First-principles data

With DFT-HSE06, we obtain for Na2AmSe3 (C2/m, No. 12) a calculated band gap in one spin channel of 4.19 eV. Calculations on NiHf2GeTe5 (P63/mmc) with r2SCAN+rVV10 yield a mean atomic volume of 26.0 Å^3/atom. Calculations on Ni6InAs (P4/mmm, No. 123) with DFT-r2SCAN yield a CIELAB lightness L* of 84, a CIE 1976 a* coordinate of -1, a yellowness (b*) of 13 and a C* of 13. Calculations on RbSrVF6 (Imma, No. 74) with r2SCAN+U yield a shortest V–F bond length of 1.91 Å, a shortest Sr–F bond length of 2.36 Å and a shortest Rb–F bond length of 2.82 Å. With DFT-r2SCAN, we obtain for MgRuSi (Pnma, No. 62) a V_zz(Mg) of -0.66 ×10²¹ V/m², an electric field gradient asymmetry η at the magnesium nucleus of 0.39, a magnitude of the Mg quadrupole coupling constant of 3.18 MHz, a maximum magnesium nuclear quadrupole resonance (NQR) frequency of 0.928 MHz, a V_zz(Ru) of -7.61 ×10²¹ V/m² and an electric field gradient asymmetry η at the ruthenium nucleus of 0.08. With DFT-r2SCAN, we obtain for Zr2VNi9 (P4/mmm, No. 123) an absorption cross section per unit volume of a small sphere in water from 400 to 700 nm of 7.8 μm²/μm³ and an absorption cross section per unit volume of a small sphere in water from 700 to 1350 nm of 2.0 μm²/μm³. With DD-RSH-CAM, we obtain for a vacant As site (Va_As) in In3AlAs4 (P-43m, No. 215) (remark: further charges may be stable) an E(3+/+) - E_VBM of 0.12 eV, an E_CBM - E(3+/+) of 1.02 eV, an E(+/-) - E_VBM of 1.01 eV and an E_CBM - E(+/-) of 0.13 eV. Calculations on YVOSe2 (C2/m, No. 12) with DFT-r2SCAN yield a shortest V–O bond length of 2.00 Å, a shortest Y–O bond length of 2.26 Å and a shortest V–Se bond length of 2.53 Å. With r2SCAN+rVV10 with HSE06 band edges, we obtain for F-43m BeSe(110) on R3m GeTe(11-20) a valence band offset (BeSe relative to GeTe) of -1.49 eV and a conduction band offset (BeSe relative to GeTe) of 1.14 eV. Calculations on PtZn5 (P-62m, No. 189) with DFT-r2SCAN yield a bare Drude plasma energy of 7.57 eV, a smallest principal Drude plasma energy ħω_p of 7.08 eV, a first (lowest) plasmon energy of 14.52 eV, a −Re(ε)/Im(ε) at a wavelength of 633 nm of 0.69, a solar absorptivity of the opaque material of 29 % and a VLT (10 nm film) of 27 %. Calculations on CoPt3Ni4 (Imm2, No. 44) (+1% isotropic strain within the (100) plane) with PBEsol+DMFT yield a highest long-lived on-site d-electron moment in the paramagnetic (PM) phase of 1.455 μ_B, a maximum instantaneous local moment of a d shell of 1.843 μ_B and a quasiparticle mass renormalization of 2.386. With DFT-r2SCAN, we obtain for Sc2ZrAs3 (Pnma, No. 62) a mean atomic volume of 20.4 Å^3/atom. With DFT-r2SCAN, we obtain for Pt3Zn8 (C2/m) a N(E_F) of 0.22 per eV per atom. With DFT-r2SCAN, we obtain for Na4ZnAs2 (R-3m, No. 166) a CBM effective mass of 0.19 mₑ. Calculations on CuSi2P3 (Cc, No. 9) with PBEsol, with the gap widened to HSE06's yield an ε_∞ (scissor-corrected to the HSE06 gap) of 12.3 and a static dielectric constant ε_0 with a scissor correction to the HSE06 gap of 13.8. Calculations on LaNiO3 (R-3c, No. 167) with r2SCAN+U yield a La RMS displacement per axis at 0 K of 0.033 Å, a Ni RMS displacement per axis at 0 K of 0.034 Å and an O RMS displacement per axis at 0 K of 0.060 Å. Calculations on BaTaSbO6 (P312) with DFT-PBEsol yield a mean atomic volume of 15.7 Å^3/atom. With r2SCAN + SOC, we obtain for C16H28Cl2N4NiO8 (P-1, No. 2) a spin-splitting energy ΔE (VB) of 0.00 meV, a spin-splitting parameter α of the valence band of 0.00 eV Å, a conduction-electron spin splitting of 0.00 meV and a conduction-band spin-splitting coefficient α of 0.00 eV Å. With r2SCAN with HSE06 band edges, we obtain for a vacant Se site (Va_Se) in Cu2InAlSe4 (I-4, No. 82) an E(2+/0) - E_VBM of 0.26 eV and an E_CBM - E(2+/0) of 1.21 eV. With r2SCAN+rVV10, we obtain for MnSb2Se4 (C2/m, No. 12) (remark: without scattering by spins) a lattice contribution to the thermal conductivity at 300 K (directional average, single isotope per element, r2SCAN + BTE) of 1.35 W m-1 K-1 and a largest principal value of the r2SCAN BTE lattice thermal conductivity tensor at 300 K of 2.33 W m-1 K-1. With DFT-r2SCAN, we obtain for magnesium sulfate (MgSO4) (Cmcm, No. 63) a hull distance of 0.0 meV per atom, a crystal binding energy relative to isolated atoms of 4.79 eV/atom and a ρ_calc of 3.02 g/cm^3. Experimentally, it has a density of 2.93 g/cm³. Experimentally, MgSO4 (phase not stated) has a cohesive energy of 2708.1 kJ/mol (298.15 K, atomisation enthalpy at 298 K). With r2SCAN+rVV10, we obtain for Cs2AgCaCl6 (P4/mmm, No. 123) a magnetic moment of 0.00 μ_B/atom. With DFT-r2SCAN, we obtain for Na2Ca2ReO6 (C2/m, No. 12) a shortest Re–O bond length of 1.93 Å, a shortest Ca–O bond length of 2.29 Å and a shortest Na–O bond length of 2.35 Å. Calculations on NiZrSnSe3 (Cmcm) with r2SCAN+rVV10 yield a density of states at the Fermi level with spin-orbit coupling of 0.11 per eV per atom.